We ran r2SCAN meta-GGA on Fe1 Hf1 Mn1 Ti1 (space group F-43m) and found that its distance to the convex hull is 101 meV atom⁻¹, its cohesive energy is 4.82 eV per atom, its density of states at the Fermi level is 0.93 per eV per atom, its bare electronic specific heat coefficient γ is 8.76 mJ/(mol K²), its density is 8.90 g/cm³ and its spin-orbit-corrected formation energy per atom is -0.091 eV per atom.
We ran r2SCAN meta-GGA on Pd1 Pt2 Ti1 (space group P4/mmm) and found that its distance to the convex hull is 5 meV atom⁻¹, its cohesive energy is 5.89 eV per atom, its density of states at the Fermi level is 0.22 per eV per atom, its bare electronic specific heat coefficient γ is 2.04 mJ/(mol K²), its density is 15.12 g/cm³ and its spin-orbit-corrected formation energy per atom is -0.838 eV per atom.
When Y4Au3Ge (space group Pmm2) is calculated with r2SCAN meta-GGA, the distance to the convex hull is 22 meV atom⁻¹, the cohesive energy is 4.78 eV per atom, the density of states at the Fermi level is 0.55 per eV per atom, the bare electronic specific heat coefficient γ is 10.48 mJ/(mol K²), the density is 8.88 g/cm³ and the spin-orbit-corrected formation energy per atom is -0.985 eV per atom.
We ran r2SCAN meta-GGA on Ag2 Cd1 Mg2 Sc2 Tl1 (space group P-4m2) and found that its distance to the convex hull is 2 meV atom⁻¹, its cohesive energy is 2.83 eV per atom, its density of states at the Fermi level is 0.32 per eV per atom, its bare electronic specific heat coefficient γ is 6.00 mJ/(mol K²), its density is 6.90 g/cm³ and its spin-orbit-corrected formation energy per atom is -0.296 eV per atom.
We ran r2SCAN meta-GGA on La2Rh2Zn (space group Immm) and found that its distance to the convex hull is 30 meV atom⁻¹, its cohesive energy is 4.76 eV per atom, its density of states at the Fermi level is 0.75 per eV per atom, its bare electronic specific heat coefficient γ is 8.85 mJ/(mol K²) and its density is 8.32 g/cm³.
When Cu2 S3 Sc1 (space group Cmmm) is calculated with r2SCAN meta-GGA, the distance to the convex hull is 104 meV atom⁻¹, the cohesive energy is 4.44 eV per atom, the density of states at the Fermi level is 0.41 per eV per atom, the bare electronic specific heat coefficient γ is 5.76 mJ/(mol K²) and the density is 4.21 g/cm³.
When Ca1 Sb3 (space group C2/m) is calculated with r²SCAN+rVV10, the distance to the convex hull is 31 meV atom⁻¹, the cohesive energy is 3.17 eV per atom, the density of states at the Fermi level is 0.18 per eV per atom, the bare electronic specific heat coefficient γ is 1.72 mJ/(mol K²), the density is 5.64 g/cm³ and the spin-orbit-corrected formation energy per atom is -0.518 eV per atom.
When As1 Ta1 Te1 (space group Immm) is calculated with r2SCAN meta-GGA, the distance to the convex hull is 101 meV atom⁻¹, the cohesive energy is 4.75 eV per atom, the density of states at the Fermi level is 0.46 per eV per atom, the bare electronic specific heat coefficient γ is 3.21 mJ/(mol K²), the density is 10.01 g/cm³ and the spin-orbit-corrected formation energy per atom is -0.374 eV per atom.
When Hf2 Mg1 Zr1 (space group P4mm) is calculated with r2SCAN meta-GGA, the distance to the convex hull is 40 meV atom⁻¹, the cohesive energy is 5.01 eV per atom, the density of states at the Fermi level is 0.95 per eV per atom, the bare electronic specific heat coefficient γ is 9.00 mJ/(mol K²), the density is 8.67 g/cm³ and the spin-orbit-corrected formation energy per atom is 0.024 eV per atom.
We ran r2SCAN meta-GGA on Ba3Sr2Mg3 (space group Immm) and found that its distance to the convex hull is 42 meV atom⁻¹, its cohesive energy is 1.88 eV per atom, its density of states at the Fermi level is 0.65 per eV per atom, its bare electronic specific heat coefficient γ is 12.24 mJ/(mol K²) and its density is 2.98 g/cm³.
We ran r2SCAN meta-GGA on Co1 Cs1 Pu2 S4 (space group Cmcm) and found that its distance to the convex hull is 16 meV atom⁻¹, its cohesive energy is 4.67 eV per atom, its density of states at the Fermi level is 0.28 per eV per atom, its bare electronic specific heat coefficient γ is 5.36 mJ/(mol K²), its density is 6.62 g/cm³ and its spin-orbit-corrected formation energy per atom is -1.678 eV per atom.
We ran r2SCAN meta-GGA on Au4Ga3Sn (space group Pmm2) and found that its distance to the convex hull is 78 meV atom⁻¹, its cohesive energy is 3.30 eV per atom, its density of states at the Fermi level is 0.28 per eV per atom, its bare electronic specific heat coefficient γ is 5.28 mJ/(mol K²), its density is 12.19 g/cm³ and its spin-orbit-corrected formation energy per atom is -0.126 eV per atom.
When Ni1 Rh1 Sn1 Y1 (space group F-43m) is calculated with r2SCAN meta-GGA, the distance to the convex hull is 131 meV atom⁻¹, the cohesive energy is 4.96 eV per atom, the density of states at the Fermi level is 0.51 per eV per atom, the bare electronic specific heat coefficient γ is 4.84 mJ/(mol K²), the density is 8.76 g/cm³ and the spin-orbit-corrected formation energy per atom is -0.589 eV per atom.
We ran r2SCAN meta-GGA on Al1 La2 O1 Y1 (space group P4/mmm) and found that its distance to the convex hull is 51 meV atom⁻¹, its cohesive energy is 5.12 eV per atom, its density of states at the Fermi level is 0.69 per eV per atom, its bare electronic specific heat coefficient γ is 8.10 mJ/(mol K²) and its density is 5.63 g/cm³.
We ran r2SCAN meta-GGA on Hf3Mn2Ir (space group P4/mmm) and found that its distance to the convex hull is 129 meV atom⁻¹, its cohesive energy is 5.82 eV per atom, its density of states at the Fermi level is 0.60 per eV per atom, its bare electronic specific heat coefficient γ is 8.46 mJ/(mol K²), its density is 14.34 g/cm³ and its spin-orbit-corrected formation energy per atom is -0.383 eV per atom.
We ran r2SCAN meta-GGA on Ca2Pt2O7 (space group Fd-3m) and found that its distance to the convex hull is 39 meV atom⁻¹, its cohesive energy is 4.81 eV per atom, its density of states at the Fermi level is 0.49 per eV per atom, its bare electronic specific heat coefficient γ is 12.8 mJ/(mol K²), its density is 7.25 g/cm³ and its spin-orbit-corrected formation energy per atom is -1.620 eV per atom.
We ran r²SCAN+U on Sr4CuFe3O12 (space group Im-3m) and found that its distance to the convex hull is 39 meV atom⁻¹, its density of states at the Fermi level is 0.28 per eV per atom, its bare electronic specific heat coefficient γ is 13.2 mJ/(mol K²) and its density is 5.68 g/cm³.
When Al1 Ca1 Cu4 (space group Cmmm) is calculated with r2SCAN meta-GGA, the distance to the convex hull is 0.0 meV atom⁻¹, the cohesive energy is 3.75 eV per atom, the density of states at the Fermi level is 0.46 per eV per atom, the bare electronic specific heat coefficient γ is 6.54 mJ/(mol K²) and the density is 5.78 g/cm³.
When Ti4V3Ni5 (space group Amm2) is calculated with r2SCAN meta-GGA, the distance to the convex hull is 43 meV atom⁻¹, the cohesive energy is 4.95 eV per atom, the density of states at the Fermi level is 0.99 per eV per atom, the bare electronic specific heat coefficient γ is 28.0 mJ/(mol K²) and the density is 6.67 g/cm³.
We ran r2SCAN meta-GGA on Al3 Ir1 Ni1 Pd1 Zr3 (space group P-6) and found that its distance to the convex hull is 0.0 meV atom⁻¹, its cohesive energy is 5.70 eV per atom, its density of states at the Fermi level is 0.35 per eV per atom, its bare electronic specific heat coefficient γ is 7.47 mJ/(mol K²), its density is 7.74 g/cm³ and its spin-orbit-corrected formation energy per atom is -0.846 eV per atom.
We ran r2SCAN meta-GGA on Au6 Rh1 Zn12 (space group R-3m) and found that its distance to the convex hull is 91 meV atom⁻¹, its cohesive energy is 2.45 eV per atom, its density of states at the Fermi level is 0.19 per eV per atom, its bare electronic specific heat coefficient γ is 8.6 mJ/(mol K²), its density is 11.21 g/cm³ and its spin-orbit-corrected formation energy per atom is -0.163 eV per atom.
When Au3 Hf2 Pd1 (space group P4mm) is calculated with r2SCAN meta-GGA, the distance to the convex hull is 0.0 meV atom⁻¹, the cohesive energy is 5.24 eV per atom, the density of states at the Fermi level is 0.23 per eV per atom, the bare electronic specific heat coefficient γ is 3.24 mJ/(mol K²), the density is 16.28 g/cm³ and the spin-orbit-corrected formation energy per atom is -0.755 eV per atom.
We ran r2SCAN meta-GGA on MoCrNiIr (space group Pmmm) and found that its distance to the convex hull is 79 meV atom⁻¹, its cohesive energy is 5.32 eV per atom, its density of states at the Fermi level is 0.50 per eV per atom, its bare electronic specific heat coefficient γ is 4.72 mJ/(mol K²), its density is 12.64 g/cm³ and its spin-orbit-corrected formation energy per atom is -0.096 eV per atom.
We ran r2SCAN meta-GGA on Ca2Pd5Ge2 (space group P4/mmm) and found that its distance to the convex hull is 42 meV atom⁻¹, its cohesive energy is 4.31 eV per atom, its density of states at the Fermi level is 0.50 per eV per atom, its bare electronic specific heat coefficient γ is 10.53 mJ/(mol K²) and its density is 7.78 g/cm³.
We ran r2SCAN meta-GGA on Al5 Ba1 Cu1 Pt1 (space group Imm2) and found that its distance to the convex hull is 2 meV atom⁻¹, its cohesive energy is 4.28 eV per atom, its density of states at the Fermi level is 0.28 per eV per atom, its bare electronic specific heat coefficient γ is 5.20 mJ/(mol K²), its density is 5.71 g/cm³ and its spin-orbit-corrected formation energy per atom is -0.577 eV per atom.
When Mn1 P1 Sc1 (space group Pnma) is calculated with r2SCAN meta-GGA, the distance to the convex hull is 26 meV atom⁻¹, the cohesive energy is 4.65 eV per atom, the density of states at the Fermi level is 0.26 per eV per atom, the bare electronic specific heat coefficient γ is 1.80 mJ/(mol K²) and the density is 4.73 g/cm³.
When Al8 Rh4 Ti3 (space group Fm-3m) is calculated with r2SCAN meta-GGA, the distance to the convex hull is 22 meV atom⁻¹, the cohesive energy is 5.14 eV per atom, the density of states at the Fermi level is 0.35 per eV per atom, the bare electronic specific heat coefficient γ is 12.3 mJ/(mol K²) and the density is 5.79 g/cm³.
We ran r2SCAN meta-GGA on La8CoRhAu2 (space group P2/m) and found that its distance to the convex hull is 89 meV atom⁻¹, its cohesive energy is 4.44 eV per atom, its density of states at the Fermi level is 1.09 per eV per atom, its bare electronic specific heat coefficient γ is 30.7 mJ/(mol K²), its density is 7.31 g/cm³ and its spin-orbit-corrected formation energy per atom is -0.415 eV per atom.
When Ba3Al2Sn4 (space group C2/m) is calculated with r2SCAN meta-GGA, the distance to the convex hull is 0.0 meV atom⁻¹, the cohesive energy is 3.55 eV per atom, the density of states at the Fermi level is 0.06 per eV per atom, the bare electronic specific heat coefficient γ is 1.35 mJ/(mol K²), the density is 5.34 g/cm³ and the spin-orbit-corrected formation energy per atom is -0.623 eV per atom.
When Ga12 Mn1 Y4 (space group Im-3m) is calculated with r2SCAN meta-GGA, the distance to the convex hull is 18 meV atom⁻¹, the cohesive energy is 3.73 eV per atom, the density of states at the Fermi level is 0.26 per eV per atom, the bare electronic specific heat coefficient γ is 10.5 mJ/(mol K²) and the density is 6.57 g/cm³.
When Bi1 Hf1 (space group Pmmn) is calculated with r²SCAN+rVV10, the distance to the convex hull is 30 meV atom⁻¹, the cohesive energy is 4.87 eV per atom, the density of states at the Fermi level is 0.38 per eV per atom, the bare electronic specific heat coefficient γ is 1.80 mJ/(mol K²), the density is 11.98 g/cm³ and the spin-orbit-corrected formation energy per atom is -0.249 eV per atom.
We ran r2SCAN meta-GGA on Al3 Mg1 Pt1 (space group P21/m) and found that its distance to the convex hull is 66 meV atom⁻¹, its cohesive energy is 4.19 eV per atom, its density of states at the Fermi level is 0.37 per eV per atom, its bare electronic specific heat coefficient γ is 4.35 mJ/(mol K²), its density is 5.64 g/cm³ and its spin-orbit-corrected formation energy per atom is -0.556 eV per atom.